DFT results

When intermetallic Ti4TaMo (space group #12) is calculated with r2SCAN, the energy above the convex hull is 46 meV atom⁻¹, the cohesion energy is 5.41 eV/atom, the density of states at the Fermi energy is 1.19 per eV per atom, the γ_bare is 16.80 mJ/(mol K²), the crystal density is 7.69 g/cm3 and the E_form (SOC) is -0.022 eV/atom.

We ran r2SCAN on Sc3Au4In (space group P4/mmm) and found that its energy above the convex hull is 77 meV atom⁻¹, its cohesion energy is 4.29 eV/atom, its density of states at the Fermi energy is 0.49 per eV per atom, its γ_bare is 9.36 mJ/(mol K²), its crystal density is 11.14 g/cm3 and its E_form (SOC) is -0.790 eV/atom.

We ran r2SCAN on intermetallic Y3Ni2Sn4 (space group #12) and found that its energy above the convex hull is 89 meV atom⁻¹, its cohesion energy is 4.46 eV/atom, its density of states at the Fermi energy is 0.45 per eV per atom, its γ_bare is 9.63 mJ/(mol K²), its crystal density is 6.78 g/cm3 and its E_form (SOC) is -0.605 eV/atom.

When NbZr3C2N2(11-20) surface (space group #187) (4.8 Å slab) is calculated with PBEsol+DMFT, the coefficient of the T-linear term in the electronic heat capacity is 11.600 mJ/(mol K²).

When La4Ni3Ge (space group Amm2) (double counting: fixed, bands: r2scan, kelvin: 600) is calculated with r²SCAN+DMFT at 600 K with a fixed double counting, the magnetic-ion contribution to the states at the poorer edge of the DMFT gap (0 if there is no gap or a wide band sets it) is 0.00 % and the electronic heat capacity coefficient by DMFT is 19.60 mJ/(mol K²).

We ran PET-OMAD-S (machine-learned potential) on YInSe2 (space group R-3m) and found that its entropy at 298.15 K is 179.48 J/(mol K).

We ran r²SCAN+rVV10 on Ba3Pd2Sb3 (barium palladium antimonide) (space group #63) and found that its energy above the convex hull is 69 meV atom⁻¹, its cohesion energy is 4.01 eV/atom, its density of states at the Fermi energy is 0.42 per eV per atom, its γ_bare is 7.92 mJ/(mol K²), its crystal density is 6.75 g/cm3 and its E_form (SOC) is -1.013 eV/atom.

When amorphous 73.4ZrO2-26.6Al2O3 (mol%) is calculated with r²SCAN+rVV10 (remark: a learned potential made the glass), the vibrational entropy at 300 K is 2.00 k_B per atom and the zero-point energy is 76.8 meV atom⁻¹.

When FeVTe3 (iron vanadium telluride) (space group #11) is calculated with r²SCAN+rVV10, the energy above the convex hull is 65 meV atom⁻¹, the cohesion energy is 3.78 eV/atom, the density of states at the Fermi energy is 0.18 per eV per atom, the γ_bare is 2.15 mJ/(mol K²), the crystal density is 6.29 g/cm3 and the E_form (SOC) is -0.300 eV/atom.

We ran PBEsol+DMFT on γ-MoC and found that its coefficient of the T-linear term in the electronic heat capacity is 1.026 mJ/(mol K²). Measurements on MoC (phase not stated) find a Sommerfeld coefficient of 4.4 mJ/(mol K²) (nearly stoichiometric, composition closest to 1:1).

When Hf2CoN (hafnium cobalt nitride) (space group #63) (ε_[010] = -0.8%, uniaxial) is calculated with PBEsol+DMFT, the coefficient of the T-linear term in the electronic heat capacity is 7.828 mJ/(mol K²).

We ran PBEsol on MgGeN2 (space group #156) and found that its entropy at 298.15 K is 62.00 J/(mol K).

When GaNaPo2 (space group #140) is calculated with r²SCAN+rVV10, the energy above the convex hull is 0.0 meV atom⁻¹, the cohesion energy is 2.78 eV/atom, the density of states at the Fermi energy is 0.011 per eV per atom, the γ_bare is 0.12 mJ/(mol K²), the crystal density is 6.96 g/cm3 and the E_form (SOC) is -0.439 eV/atom.

We ran PBEsol+DMFT on Ag2NiPbO4 (space group P2/m) (on the lattice of Na2NiPbO4) and found that its coefficient of the T-linear term in the electronic heat capacity is 11.776 mJ/(mol K²).

When Cd6MnO8 (cadmium manganese oxide) (space group #225) is calculated with r²SCAN, harmonic, at constant volume, the C_V(298 K) from r2SCAN harmonic phonons is 315 J/(mol K).

When Ga2ZnSe3S (space group #1) is calculated with r2SCAN, the vibrational entropy at 50 K is 28.0 J/(mol K), the vibrational entropy at 100 K is 82.6 J/(mol K), the vibrational entropy at 200 K is 172.9 J/(mol K), the vibrational entropy at 298 K is 235.9 J/(mol K), the vibrational entropy at 600 K is 352.8 J/(mol K) and the vibrational entropy at 1000 K is 441.0 J/(mol K).

When NiGeO3 (space group #148) is calculated with r²SCAN+U, quasi-harmonic to first order, at constant pressure, with the electrons' part, if any, the r2SCAN+U isobaric heat capacity at 300 K is 91.5 J/(mol K).

When In2Te2S (space group #44) is calculated with r²SCAN+rVV10, the vibrational entropy at 50 K is 45.0 J/(mol K), the vibrational entropy at 100 K is 98.0 J/(mol K), the vibrational entropy at 200 K is 170.0 J/(mol K), the vibrational entropy at 298 K is 216.5 J/(mol K), the vibrational entropy at 600 K is 302.0 J/(mol K) and the vibrational entropy at 1000 K is 365.0 J/(mol K).

We ran r2SCAN on Sc2C (scandium carbide) (space group #164) and found that its heat capacity at constant volume (50 K) is 6.6 J/(mol K), its heat capacity at constant volume (100 K) is 25.8 J/(mol K), its heat capacity at constant volume (200 K) is 51.0 J/(mol K), its heat capacity at constant volume (298 K) is 61.8 J/(mol K), its heat capacity at constant volume (600 K) is 71.1 J/(mol K) and its heat capacity at constant volume (1000 K) is 73.5 J/(mol K).

We ran r²SCAN+U on quadruple perovskite Mn7PrO12 (space group #12) and found that its energy above the convex hull is 12 meV atom⁻¹, its density of states at the Fermi energy is 0.14 per eV per atom, its γ_bare is 6.6 mJ/(mol K²), its crystal density is 5.70 g/cm3 and its total magnetic moment μ_tot excluding 4f electrons is 28.00 μB per formula unit.

When intermetallic LaRh2Bi (space group #62) is calculated with r2SCAN, the energy above the convex hull is 98 meV atom⁻¹, the cohesion energy is 4.86 eV/atom, the density of states at the Fermi energy is 0.80 per eV per atom, the γ_bare is 7.56 mJ/(mol K²), the crystal density is 10.62 g/cm3 and the E_form (SOC) is -0.557 eV/atom.

When a (11-20) film of intermetallic NiAuIn2 (roughly 8 angstroms thick) is calculated with PBEsol+DMFT, the coefficient of the T-linear term in the electronic heat capacity is 4.260 mJ/(mol K²).

When Pa2Os2In (space group P4/mbm) is calculated with r2SCAN, the energy above the convex hull is 8 meV atom⁻¹, the cohesion energy is 6.67 eV/atom, the density of states at the Fermi energy is 0.85 per eV per atom, the γ_bare is 10.00 mJ/(mol K²), the crystal density is 15.16 g/cm3 and the E_form (SOC) is -0.418 eV/atom.

When BaDy2CuO5 (space group Pnma) is calculated with r2SCAN, the heat capacity at constant volume (50 K) is 38.7 J/(mol K), the heat capacity at constant volume (100 K) is 92.7 J/(mol K), the heat capacity at constant volume (200 K) is 159.3 J/(mol K), the heat capacity at constant volume (298 K) is 188.1 J/(mol K), the heat capacity at constant volume (600 K) is 214.2 J/(mol K) and the heat capacity at constant volume (1000 K) is 220.5 J/(mol K).

When intermetallic CaMg6Al (space group #38) is calculated with r2SCAN, the energy above the convex hull is 106 meV atom⁻¹, the cohesion energy is 1.98 eV/atom, the density of states at the Fermi energy is 0.44 per eV per atom, the γ_bare is 8.24 mJ/(mol K²) and the crystal density is 1.87 g/cm3.

We ran r2SCAN on Cs2CdF5 (cesium cadmium fluoride) (space group #123) and found that its energy above the convex hull is 33 meV atom⁻¹, its cohesion energy is 3.30 eV/atom, its density of states at the Fermi energy is 0.34 per eV per atom, its γ_bare is 6.32 mJ/(mol K²) and its crystal density is 4.27 g/cm3.

When ZrTi2S (zirconium titanium sulfide) (space group #63) is calculated with r2SCAN, the energy above the convex hull is 0.0 meV atom⁻¹, the cohesion energy is 5.48 eV/atom, the density of states at the Fermi energy is 0.62 per eV per atom, the γ_bare is 5.84 mJ/(mol K²) and the crystal density is 5.56 g/cm3.

When intermetallic Ca5AuIn4 (space group #123) is calculated with r2SCAN, the energy above the convex hull is 23 meV atom⁻¹, the cohesion energy is 2.96 eV/atom, the density of states at the Fermi energy is 0.46 per eV per atom, the γ_bare is 10.7 mJ/(mol K²), the crystal density is 5.22 g/cm3 and the E_form (SOC) is -0.621 eV/atom.

When Cd2SnSiAs4 (space group I-4) is calculated with r²SCAN+rVV10, the vibrational entropy at 50 K is 46.4 J/(mol K), the vibrational entropy at 100 K is 114.4 J/(mol K), the vibrational entropy at 200 K is 219.2 J/(mol K), the vibrational entropy at 298 K is 290.4 J/(mol K), the vibrational entropy at 600 K is 424.8 J/(mol K) and the vibrational entropy at 1000 K is 525.6 J/(mol K).

When Y2MnPt3Si4 (yttrium manganese platinum silicide) (space group #115) is calculated with r2SCAN, the energy above the convex hull is 0.0 meV atom⁻¹, the cohesion energy is 5.79 eV/atom, the density of states at the Fermi energy is 0.26 per eV per atom, the γ_bare is 6.1 mJ/(mol K²), the crystal density is 9.05 g/cm3 and the E_form (SOC) is -1.071 eV/atom.

When C4H8CuN2O6 (space group #14) is calculated with r²SCAN+rVV10, the heat capacity at constant volume (50 K) is 65 J/(mol K), the heat capacity at constant volume (100 K) is 134 J/(mol K), the heat capacity at constant volume (200 K) is 202 J/(mol K), the heat capacity at constant volume (298 K) is 244 J/(mol K), the heat capacity at constant volume (600 K) is 346 J/(mol K) and the heat capacity at constant volume (1000 K) is 418 J/(mol K).

We ran r2SCAN on GdVO4 (space group I41/amd) and found that its heat capacity at constant volume (50 K) is 19.2 J/(mol K), its heat capacity at constant volume (100 K) is 52.8 J/(mol K), its heat capacity at constant volume (200 K) is 91.8 J/(mol K), its heat capacity at constant volume (298 K) is 111.6 J/(mol K), its heat capacity at constant volume (600 K) is 136.2 J/(mol K) and its heat capacity at constant volume (1000 K) is 144.6 J/(mol K). In experiments on GdVO4 (zircon type, I41/amd), the heat capacity is 136.27 J/(mol K) (single crystal, 330 K, Nd-doped).